First-principles data

trigonal Zr2Te2Se (space group P-3m1) was studied in r2SCAN+rVV10, where its real part of the relative permittivity at 633 nm equals 7.4 and its imaginary part of the dielectric constant at a wavelength of 633 nm equals 19. Mg8Ir2Zn (space group C2/m) was studied in r2SCAN meta-GGA, where its real part of the relative permittivity at 633 nm equals -8.2 and its imaginary part of the dielectric constant at a wavelength of 633 nm equals 25. Within r2SCAN meta-GGA, tetragonal LaSc4In5 (space group P4/mmm) is found to have a real part of the relative permittivity at 633 nm of -2.6 and an imaginary part of the dielectric constant at a wavelength of 633 nm of 22. Within r2SCAN meta-GGA, cubic RuIrP (space group F-43m) is found to have a real part of the relative permittivity at 633 nm of -7.2 and an imaginary part of the dielectric constant at a wavelength of 633 nm of 5.5.